First-principles data

1. CoNiCd2 [P4/mmm, No. 123]: DFT-r2SCAN unit cell volume 60.63 Å³, number of formula units Z 1
2. EuCu [Pm-3m]: DFT-r2SCAN unit cell volume (2 atoms) 46.84 Å³
3. Mg2MnNbO6 [P1, No. 1]: r2SCAN+U unit cell volume (Z = 1) 106.1 Å³
4. Hf3Zr6Ti3Fe2Se4 [P31m, No. 157]: DFT-HSE06 unit cell volume 327.1 Å³, number of atoms in the cell 18, volume per atom 18.17 Å³
5. Sr2Hg2FeO5 [R-3m, No. 166]: r2SCAN+U unit cell volume (hexagonal axes) 1090 Å³, number of atoms in the cell 60
6. ScZr2 [I4/mmm, No. 139]: DFT-PBEsol unit cell volume 134.8 Å³, number of atoms in the cell 6
7. Ga5NAs4 [I-4]: DFT-r2SCAN unit cell volume 397.3 Å³, number of formula units Z 2
8. Ag2HfWO6 [R-3, No. 148]: DFT-r2SCAN unit cell volume (hexagonal axes) 367.4 Å³, number of atoms in the cell 30
9. 33R-silicon carbide: WC unit cell volume (hexagonal axes, Z = 33) 693.5 Å³
10. AcGaO3 [R-3c]: DFT-r2SCAN unit cell volume (hexagonal axes) 369.6 Å³, number of atoms in the cell 30, volume per atom 12.32 Å³
11. Cs3CoO3(O2) [Ima2, No. 46]: r2SCAN+U unit cell volume (Z = 4) 952.6 Å³
12. Zr4Ni4LiAg [P4/m, No. 83]: DFT-PBEsol unit cell volume 162.0 Å³, number of atoms in the cell 10, volume per atom 16.20 Å³